First-principles data

* K3Ta2AsS11 (space group Cc, no. 9): HSE cell volume (Z = 4) 1796 Å³